Calculated properties

| crystal | space group | case | method | remark | result |
|---|---|---|---|---|---|
| orthorhombic Mg₂Ba₂B₂TeO₁₀ | Cmce, orthorhombic | - | r2SCAN meta-GGA | - | average on-site force constant of Ba 119 N/m; average on-site force constant of Mg 141 N/m; average on-site force constant of B 630 N/m; average on-site force constant of Te 748 N/m; average on-site force constant of O 278 N/m |
| rhombohedral Sn₃GeTe₄ | R3m, rhombohedral | - | GGA-PBEsol | doubtful: the gap is so narrow that the bands may be crossed or inverted | calculated band gap 0.07 eV |
| tetragonal YZnCa₂ | P4mm, tetragonal | - | GGA-PBEsol | - | density of electronic states g(E) within roughly 0.2 eV on either side of the Fermi level 1.184 states/eV per atom; average v_F 1.826 10⁵ m/s; G_Hill 18.04 GPa; Hill-averaged Young's modulus 45.12 GPa; second-order elastic constant C11 55.96 GPa; second-order elastic constant C12 16.21 GPa |
| Heusler AlZrCu₂ | Fm-3m, cubic | - | r2SCAN meta-GGA | - | NN Cu–Al separation 2.69 Å; NN Cu–Zr separation 2.69 Å |
| rhombohedral WSc₆O₁₂ | R-3, rhombohedral | - | r2SCAN meta-GGA | - | V_zz at the Sc nucleus -5.49 ×10²¹ V/m²; Sc quadrupolar asymmetry parameter η_Q 0.54; Sc quadrupolar coupling constant C_Q (absolute value) 29.2 MHz; frequency of the uppermost Sc NQR line 6.07 MHz; V_zz at the W nucleus 12.9 ×10²¹ V/m²; W quadrupolar asymmetry parameter η_Q 0.00 |
| tetragonal BiZnCa₂N | P4/mmm, tetragonal | - | r2SCAN meta-GGA | - | real part of the dielectric constant at a wavelength of 633 nm 13; ε″(633 nm) 7.2 |
| monoclinic Al₂Be₂O₅ | Cm, monoclinic | - | r2SCAN meta-GGA | - | formation energy -3.02 eV per atom |
| Sr2FeRhO6 | Fm-3m | - | r²SCAN+U | - | free-carrier plasma energy without interband screening 2.35 eV; lowest plasmon energy ħω_pl 0.88 eV; above-plasmon transparency window width 0.17 eV; total solar absorptance of an opaque surface 73 %; visible light transmittance of a 10 nm film 69 %; average interband ε₂ between 800 and 2500 nm 1.8 |
| tetragonal HgNaSbO₄ | I-4, tetragonal | - | r2SCAN meta-GGA | - | average volume per atom 18.3 Å³/atom |
| orthorhombic Bi₃In₃La₂ | Pmmm, orthorhombic | - | r²SCAN+rVV10 | - | partial DOS of La 5d states at E_F per eV and La atom 0.43; partial DOS of La 4f states at E_F per eV and La atom 0.16; partial DOS of In 5s states at E_F per eV and In atom 0.062; partial DOS of In 5p states at E_F per eV and In atom 0.30; partial DOS of Bi 6s states at E_F per eV and Bi atom 0.040; partial DOS of Bi 6p states at E_F per eV and Bi atom 0.35 |
| rhombohedral RhLiNa₂Cl₆ | R3, rhombohedral | - | r²SCAN + spin-orbit coupling | - | r2SCAN band gap with spin-orbit coupling 2.27 eV |
| 1L-HfNI/1L-HfNCl | - | - | HSE06 with r²SCAN's spin-orbit shift | - | calculated bandgap of HfNCl 3.37 eV; calculated bandgap of HfNI 1.37 eV |
| monoclinic Sc₂Se₂S | C2/m, monoclinic | - | GW (G₀W₀@r²SCAN) | - | calculated direct band gap 2.85 eV; Z factor at the valence band edge 0.76; Z_CBM 0.75; calculated E_gap with SO coupling 1.96 eV; calculated minimum direct band gap with spin-orbit coupling 2.82 eV |
| Al2In2PAsSb2 | Cm | -0.5% uniaxial strain along [100] | MACE-MPA-0 (machine-learned potential) | - | minimum optical phonon frequency ω_min at the Γ point (imaginary modes negative) 41.65 cm⁻¹ |
| Fe2CoRhPd | I4mm | (103) surface | r2SCAN meta-GGA | - | specific surface energy 2.21 J m-2 |
| NaMnP | P4/nmm | at 300 K | r2SCAN meta-GGA | - | median free path ℓ of the phonons that carry heat 28 nm; median speed of heat-carrying phonons 2.9 km s⁻¹; median relaxation time of heat-carrying phonons 9.0 ps |
| monoclinic Ti₂I₃Cl₃ | Pm, monoclinic | - | r²SCAN+U+rVV10 | - | b-axis electron effective mass 5.1 m_e; conduction-band effective mass along the [101] axis 9.5 m_e; conduction-band effective mass at 5° from [10−1] 13 m_e |
| tetragonal In₂Pd₄Ca | I4/mcm, tetragonal | - | r2SCAN meta-GGA | - | lattice constant a 7.999 Å; lattice constant c 8.603 Å; density ρ 8.392 g cm⁻³; nearest-neighbor distance averaged over all atoms 2.752 Å; minimum nearest-neighbour distance 2.686 Å |
| orthorhombic GaAl₂InP₃As | Amm2, orthorhombic | - | HSE06 hybrid DFT | - | maximum zone-centre phonon frequency ω_max of the modelled cell 434.4 cm⁻¹; mixing enthalpy with respect to Amm2 InGa₃P₃As and Amm2 InAl₃P₃As -1.989 meV/atom |
| AuI (001) (P4₂/ncm) on an As₂Se₃ (010) (P2₁/c) substrate | - | - | r²SCAN+rVV10 with HSE06 band edges | - | valence-band offset (AuI minus As₂Se₃) 0.430 eV; conduction-band offset (AuI minus As₂Se₃) 0.567 eV |
| cubic zirconium dodecaboride (1 1 1) | Fm-3m, cubic | terminated by 6 B, with 3 B beneath | r2SCAN meta-GGA | - | work function 6.20 eV |
| monoclinic ZnO₂F₂ | P2/c, monoclinic | - | r²SCAN+rVV10 | - | formation energy -1.54 eV per atom |
| triclinic ZnHgSi₂As₃P | P1, triclinic | start: r²SCAN | G₀W₀@r²SCAN | - | smallest direct quasiparticle gap from G0W0 on top of r2SCAN 1.83 eV; difference between the direct and fundamental band gaps (G0W0 from r2SCAN) 0.00 eV |
| hexagonal Ni₂Ag₃O₄ | P6₃/mmc, hexagonal | - | r2SCAN meta-GGA | - | NN Ni–O separation 1.94 Å; NN Ag–O separation 2.08 Å |